{"compound": "VW2Mo", "space_group": "Immm", "method": "r²SCAN", "volume [A^3/atom]": 15.2}
{"compound": "Tl2LaBiSe4", "space_group": "P2/m", "method": "r²SCAN+rVV10", "magnitude of the Bi quadrupole coupling constant [MHz]": 54.1, "highest ν_NQR(Bi) [MHz]": 8.54}
{"compound": "HgMg3S2Te2", "space_group": "P3m1", "method": "HSE06", "calculated energy gap [eV]": 1.26}
{"compound": "Re3Se4Br", "space_group": "P2_1/c", "method": "r²SCAN", "energy above the convex hull [meV per atom]": 0.0, "energy of cohesion [eV/atom]": 4.80, "theoretical density [g/cc]": 7.53, "spin-orbit-corrected formation energy per atom [eV/atom]": -0.511}
{"compound": "CoV2F9", "space_group": "C2", "method": "r²SCAN+U", "average net Bader charge per Co atom [e]": 1.64, "average net Bader charge per V atom [e]": 2.33, "average net Bader charge per F atom [e]": -0.70}
{"compound": "Sc3IrO6", "space_group": "R-3", "method": "PBEsol", "E_form [eV/atom]": -2.84}
{"compound": "MoNi2", "space_group": "P6/mmm", "method": "EAM (force field)", "volume [A^3/atom]": 13.1}
{"compound": "Cr4Ga", "space_group": "I4/m", "method": "OFR2", "volume [A^3/atom]": 11.5}
{"compound": "YbCuSb", "space_group": "P63/mmc", "method": "r²SCAN", "compression modulus [GPa]": 63}
{"compound": "HgZnF6", "space_group": "P-1", "method": "r²SCAN", "ρλ figure of merit along the worst transport axis [×10⁻¹⁶ Ω m²]": 169}
{"compound": "Pb2SnZnS4", "space_group": "Pm", "system": "4 GPa", "method": "r²SCAN", "calculated energy gap [eV]": 0.99}
{"compound": "K3AcNp2Se6", "space_group": "C2/m", "method": "r²SCAN+rVV10", "effective density of states for holes at T = 300 K [cm⁻³]": 2.8e+19, "valence-band separation Ev1 − Ev2 within the VBM spin channel [eV]": 0.05, "magnitude of the VBM offset between spin channels [eV]": 1.64}
{"compound": "Ba4Sn3O10", "space_group": "I4/mmm", "system": "Bi substituting for Sn (site 1 of 2), 1 in 6", "method": "PBEsol", "remark": "doubtful", "total magnetization of the cell [μB]": 0.368, "largest local spin magnetic moment μ_spin [μB]": 0.055}
{"compound": "BaPuCl4", "space_group": "C2/c", "method": "r²SCAN+rVV10", "energy above the convex hull [meV per atom]": 6, "energy of cohesion [eV/atom]": 4.55, "theoretical density [g/cc]": 5.06, "spin-orbit-corrected formation energy per atom [eV/atom]": -2.637}
{"compound": "Cu4MnSe4", "space_group": "I-42m", "method": "r²SCAN", "d ln μ/d ln V of the magnetic moment μ": 0.67, "bulk modulus −V(∂P/∂V) [GPa]": 67.8}
{"compound": "U4FeGa12", "space_group": "Im-3m", "method": "r²SCAN", "rms atomic displacement of uranium per Cartesian direction at 298 K [Å]": 0.065, "rms atomic displacement of iron per Cartesian direction at 298 K [Å]": 0.081, "rms atomic displacement of gallium per Cartesian direction at 298 K [Å]": 0.085}
{"compound": "V3O5F", "space_group": "Pc", "method": "r²SCAN+U", "energy above the convex hull [meV per atom]": 0.0, "theoretical density [g/cc]": 4.55}
{"compound": "BaCaNiZn", "space_group": "R3m", "method": "r²SCAN+rVV10", "wavelength of the reflectance dip [nm]": 460, "reflectivity at the dip wavelength [%]": 50}
{"compound": "Ba4LiZn3Ge4", "space_group": "I-42m", "method": "r²SCAN", "calculated energy gap [eV]": 0.00}
{"compound": "CrRh5Pt6", "space_group": "Immm", "method": "r²SCAN", "chromium 3d density of states at the Fermi energy per eV per chromium atom": 1.09, "rhodium 4d density of states at the Fermi energy per eV per rhodium atom": 1.53, "platinum 5d density of states at the Fermi energy per eV per platinum atom": 1.00}
{"compound": "MgGa6Sn", "space_group": "Amm2", "method": "r²SCAN", "interband ε2 at 0.5 eV": 245, "interband ε2 at 0.75 eV": 157, "interband ε2 at 1 eV": 81, "interband ε2 at 1.25 eV": 57, "interband ε2 at 1.5 eV": 46, "interband ε2 at 2 eV": 23}
{"compound": "Sr2NbN3", "space_group": "Cmc21", "method": "r²SCAN", "elastic constant C44 [GPa]": 53.7, "elastic constant C55 [GPa]": 46.7, "elastic constant C66 [GPa]": 18.2}
{"compound": "Co2PtAl4", "space_group": "R-3m", "system": "R-3m-type order, 50% pairs of dissimilar atoms", "method": "BEEF-vdW", "remark": "doubtful: it includes the strain energy of another functional's geometry", "E_rel (reference: R-3m ordering, 100% unlike pairs) [meV per atom]": -46.10}
{"compound": "Ca2AuIn3", "space_group": "Pmm2", "method": "r²SCAN", "wavelength of the reflectance dip [nm]": 420, "reflectivity at the dip wavelength [%]": 46}
{"compound": "Ag2Ga3Al4", "space_group": "C2/m", "method": "r²SCAN", "ρλ figure of merit along the worst transport axis [×10⁻¹⁶ Ω m²]": 10.4}
{"compound": "a-Ni52Hf35Al13 (at.%)", "method": "r²SCAN", "remark": "a learned potential made the glass; some cells are partly ordered; this method failed its lab check", "κ_total at 300 K [W/(m K)]": 4.63, "electronic part of the thermal conductivity (κel) at 300 K [W/(m K)]": 4.19, "lattice thermal conductivity at 300 K [W/(m K)]": 0.44}
{"compound": "Si13C", "space_group": "I-4m2", "method": "PBEsol", "lowest optical phonon frequency at Γ (imaginary shown as negative) [cm^-1]": 82.29}
{"compound": "Rb2Zr(IO3)6", "space_group": "R-3", "method": "r²SCAN", "occupation n_4p per Rb atom": 6.0, "Rb 4p-band center vs. VBM (occupied states) [eV]": -8.11, "occupation n_4d per Zr atom": 1.8, "Zr 4d-band center vs. VBM (occupied states) [eV]": -3.65, "occupation n_5p per I atom": 2.2, "I 5p-band center vs. VBM (occupied states) [eV]": -4.96}
{"compound": "MgMn2O3", "space_group": "C2/m", "method": "PBEsol", "theoretical density [g/cc]": 4.998, "mean nearest-neighbour distance [Å]": 2.130, "a-axis length [Å]": 5.221, "b-axis length [Å]": 9.300, "c-axis lattice parameter [Å]": 3.018, "β (conventional cell) [degrees]": 124.3}
{"compound": "W3MoTe4Se4", "space_group": "P3m1", "method": "r²SCAN+rVV10 and r²SCAN", "wavenumber of the most intense infrared band [cm^-1]": 242, "infrared intensity IIR of the strongest IR-active phonon [km/mol]": 293, "IR intensity summed over all modes [km/mol]": 497, "highest polar LO phonon frequency [cm^-1]": 298}
{"compound": "Cs2Y2PaSe6", "space_group": "C2/m", "method": "r²SCAN+rVV10", "occupation n_4p per Se atom": 4.7, "Se 4p-band center vs. VBM (occupied states) [eV]": -3.06}
{"compound": "Ba5Ta2O9Cl2", "space_group": "P63/mmc", "method": "r²SCAN", "electron effective mass in the ab plane [mₑ]": 0.58, "electron effective mass along c [mₑ]": 1.7}